rev-vdW-DF2 gives Hf2ZrSe4Te2 (Cm) a volume of the conventional unit cell of 482.4 Å³ and a number of atoms in the cell of 18.

MACE-MPA-0 (machine-learned potential) predicts that Ru3WO8 (R-3, no. 148) has a unit cell volume (hexagonal axes) of 369.2 Å³, a number of atoms in the cell of 36 and a volume per atom of 10.25 Å³.

rVV10 gives rocksalt USb a volume of the conventional unit cell of 251.3 Å³ and a number of atoms in the cell of 8.

MACE-MPA-0 (machine-learned potential) gives SnPtPd2 (P4/mmm, no. 123) a conventional cell volume (Z = 1) of 66.78 Å³.

rev-vdW-DF2 predicts that SnGe3O4 (P1, no. 1) has a unit-cell volume of 135.8 Å³ and a number of formula units Z of 1.

DFT-LDA gives Li2MgSiSe4 (I-4) a cell volume V of 362.6 Å³ and a number of formula units Z of 2.

DFT-LDA gives CdRbSbCl6 (P312, no. 149) (remark: doubtful: it relaxed to a cell whose proportions differ from the given one's by over 8%) a volume of the conventional unit cell (9 atoms) of 252.0 Å³.

r2SCAN+U predicts that V2MnLi6O6 (P-3m1, no. 164) has a conventional cell volume (15 atoms) of 133.2 Å³ and a volume per atom of 8.880 Å³.

PET-OMat-S+D3(BJ) (machine-learned potential) gives ordered Ga0.5In0.5As0.25P0.25Sb0.5 (Pm, no. 6) a cell volume V (8 atoms) of 223.2 Å³.

r²SCAN predicts that InGaAs2 (R-3m) has a cell volume (hexagonal axes) of 250.8 Å³ and a number of formula units Z of 3.

HSE gives NaGeBiTe3 (P3m1, no. 156) a volume of the conventional unit cell of 185.1 Å³, a number of formula units Z of 1 and a volume per atom of 30.86 Å³.

r2SCAN+D3(BJ) predicts that TlKSrO2 (C2/m, no. 12) has a conventional cell volume (20 atoms) of 411.0 Å³.

r2SCAN+rVV10 predicts that TaZr2Se5Te (Cm, no. 8) has a volume of the unit cell of 456.4 Å³ and a number of atoms in the cell of 18.

PET-OMat-S (machine-learned potential) predicts that Ag7Cd (Cmmm) has a volume of the unit cell (16 atoms) of 290.9 Å³ and a volume per atom of 18.18 Å³.

r²SCAN gives BiKCsO3 (C2/c, no. 15) a unit cell volume (24 atoms) of 526.1 Å³.

AM05+U gives MgLiBN2 (I-4m2, no. 119) a unit-cell volume of 127.5 Å³ and a number of atoms in the cell of 10.